Ba2Ag2Ga3 (space group #12) by r²SCAN -> width of hyperbolic range 0.00 eV, mean interband ε2 from 800 to 2500 nm 33
VMnRuRh (space group #216) by r²SCAN+SOC -> spin magnetisation 1.05 T
Ti2WNi (space group P4/mmm) by GGA-PBEsol -> volume 14 Å³/atom
Zr3GeO8 (101)/Li2Te (110) junction by r²SCAN+rVV10 -> work of separation 1.21 J/m², shortest distance across 1.87 Å, interface dipole -1.15 eV
gamma-copper pyrovanadate, for T = 300 K by r²SCAN -> cubic forces at classical thermal displacements percent of harmonic 16, four phonon percent of heat carrying phonons scattering 16, tunnelling percent of conductivity 19
MnRhTaO6 (space group #102) by r²SCAN+U -> nearest neighbours (Mn–O) 1.89 Å, nearest neighbours (Ta–O) 1.94 Å, nearest neighbours (Rh–O) 2.01 Å
Cd4S3Te (space group #115) by GGA-PBEsol -> energy of formation -0.6 eV/atom
Ta2AlC (space group R3m) by r²SCAN -> density of states within about 0.2 eV of the Fermi level 0.304 states/eV per atom, mean Fermi velocity 6.111 10⁵ m/s, Drude plasma energy (mean over directions) 5.073 eV, Drude plasma energy (in the basal plane) 5.964 eV, Drude plasma energy (along c) 2.466 eV, resistivity times mean free path, ρλ (mean over directions) 13.80 10⁻¹⁶ Ω m²
GaNb2F11 (space group #72) by r²SCAN -> energy of formation -3.1 eV/atom
Ca2Al(OH)6I·2H2O (space group P1) by r²SCAN+rVV10 -> quadrupole coupling size (I) 105 MHz, highest NQR line (I) 31.0 MHz
CoAuSe2 (space group R-3m), holes by r²SCAN+SOC (remark: The undoped crystal's own electrons and holes change the coefficient by 10 μV/K or more up to 10²⁰ per cm³ at 300 K, up to 10²⁰ at 600 K and up to 10²¹ at 900 K, and the second set's often at heavier doping and lower temperature too. Those values, of which some even have their sign reversed, hang on the overlap, and on giving electrons and holes the same relaxation time. r2SCAN can close a real gap. HSE06 gives these bands a gap of 0.36 eV) -> highest power factor over relaxation time (300 K) 3.0 ×10¹⁰ W/(m K² s), highest power factor over relaxation time (600 K) 9.5 ×10¹⁰ W/(m K² s), highest power factor over relaxation time (900 K) 13 ×10¹⁰ W/(m K² s)
BaSi2B2O8 (space group #62) by r²SCAN -> mean electron mass 0.54 m_e
YAgS2 (space group #156), electrons in the conduction band by r²SCAN+SOC -> Seebeck coefficient at 300 K (doping 1e+18 per cm³) -622 μV/K, Seebeck coefficient at 300 K (doping 1e+19 per cm³) -424 μV/K, Seebeck coefficient at 300 K (doping 1e+20 per cm³) -233 μV/K, Seebeck coefficient at 300 K (doping 1e+21 per cm³) -87 μV/K
Ag4Au8Ga (space group #25) by r²SCAN -> states at the Fermi level per eV per atom of its element (Ag 4d) 0.040, states at the Fermi level per eV per atom of its element (Au 5d) 0.076, states at the Fermi level per eV per atom of its element (Ga 4s) 0.093, states at the Fermi level per eV per atom of its element (Ga 4p) 0.47
Co3N (space group P6322), spins alternating (0001) planes by r²SCAN -> density 8.208 g/cm³, mean distance to the nearest neighbour 1.875 Å; vs experiment: Co3N (hexagonal close-packed): density 7.92 g/cm³
Mg5Ag3 (space group #140) by r²SCAN -> mean Bader basin volume (Mg) 7.4 Å³, mean Bader basin volume (Ag) 39.2 Å³
SrN2Br2 (space group #12) by r²SCAN+rVV10 -> mean Bader basin volume (Sr) 19.7 Å³, mean Bader basin volume (N) 19.1 Å³, mean Bader basin volume (Br) 43.9 Å³
HfP2O6F2 (space group #164) by r²SCAN+D3(BJ) -> volume 13 Å³/atom
KPu4Cl12 (space group #204) by r²SCAN+U -> electrons per atom (filled shells, K 3p) 6.0, band centre from the Fermi level (filled shells, K 3p) -15.20 eV, electrons per atom (filled shells, Pu 6d) 1.4, electrons per atom (filled shells, Pu 5f) 5.4, band centre from the Fermi level (filled shells, Pu 5f) -1.89 eV, electrons per atom (filled shells, Cl 3p) 5.4
Sr2Bi2O2Se3 (space group #12) by r²SCAN+SOC (remark: The undoped crystal's own electrons and holes change the coefficient by 10 μV/K or more up to 10¹⁸ per cm³ at 900 K, and the second set's often at heavier doping and lower temperature too. Those values hang on the gap, and on giving electrons and holes the same relaxation time. r2SCAN usually makes a gap too narrow. HSE06 gives these bands a gap of 1.24 eV) -> undoped conductivity over relaxation time (600 K) 0.00040 ×10¹⁸ per Ω m s, undoped conductivity over relaxation time (900 K) 0.020 ×10¹⁸ per Ω m s
ScTi3Pd12 (space group #123) by r²SCAN -> states at the Fermi level 0.11 per eV per atom
NaAu2 (space group #227) by r²SCAN -> field gradient Vzz (Na) 0.00 ×10²¹ V/m²
PrRhIn (space group #189) by r²SCAN -> nearest neighbours (Rh–In) 2.78 Å, nearest neighbours (Pr–Rh) 3.07 Å
CaAgW2O8 (space group #2) by r²SCAN -> elastic constant (C45) 2.5 GPa, elastic constant (C46) -16.2 GPa, elastic constant (C56) -5.1 GPa
In2AlSb3 (space group #119), for T = 600 K by r²SCAN+rVV10 -> lattice thermal conductivity within one 100 nm grain (a) 2.9 W/(m K), lattice thermal conductivity within one 100 nm grain (b) 2.9 W/(m K), lattice thermal conductivity within one 100 nm grain (c) 1.6 W/(m K)
MgNi6Si6 (space group #191) by r²SCAN -> bulk modulus 178 GPa
ZrNiIrAl (space group #216) by r²SCAN -> mean electron mass 0.77 m_e
Ba2YBiO6 (space group #148) by r²SCAN -> mean phonon frequency (Ba) 93 cm-1, mean phonon frequency (Y) 205 cm-1, mean phonon frequency (Bi) 169 cm-1, mean phonon frequency (O) 348 cm-1
Cs3RbTe2 (space group #115), under biaxial strain of +0.75% in the (001) plane by r²SCAN+D3(BJ) -> static permittivity 6
V13In2 (space group P4/mmm) by r²SCAN -> largest atomic moment 1.76 μB, magnetisation 0.00 T, size of the spin polarisation at Fermi level 0.00 %
HfPdIn (space group P-62m) by r²SCAN -> electrons per atom (filled shells, Hf 5d) 2.9, band centre from the Fermi level (filled shells, Hf 5d) -2.55 eV, electrons per atom (filled shells, Pd 4d) 9.2, band centre from the Fermi level (filled shells, Pd 4d) -4.03 eV, electrons per atom (filled shells, In 5s) 1.1, band centre from the Fermi level (filled shells, In 5s) -6.57 eV
CuZn2InSe4 (space group I-42m), (001) surface, ending in half a plane of Zn over 2 Se by r²SCAN -> surface energy 0.6 J/m2